ScAgCuGa (F4̄3m, no. 216) was studied in DFT-PBEsol, where its cell volume (Z = 4) equals 251.6 Å³ and its volume per atom equals 15.72 Å³. CoNi2Si3P6 (C2) was studied in DFT-PBEsol, where its cell volume (24 atoms) equals 394.2 Å³. Within r2SCAN+rVV10, trirutile CoSb₂O₆ is found to have a cell volume (Z = 2) of 201.2 Å³ and a volume per atom of 11.18 Å³. Within DFT-r2SCAN, SrYAu₂Al₂ (Pmn2₁, no. 31) is found to have a cell volume (12 atoms) of 265.3 Å³ and a volume per atom of 22.11 Å³. Within DFT (LDA), LiSeS₇ (Cm, no. 8) is found to have a cell volume (18 atoms) of 351.7 Å³. MnFeCo₂P₂ (Pmc2₁, no. 26) was studied in DFT-r2SCAN, where its cell volume equals 132.7 Å³ and its number of formula units Z equals 2. Within DFT-PBEsol, ScTaO4 (P21) is found to have a cell volume (Z = 2) of 129.2 Å³. Al₂B (P3̄m1, no. 164) was studied in DFT (LDA), where its cell volume (Z = 1) equals 40.82 Å³ and its volume per atom equals 13.61 Å³.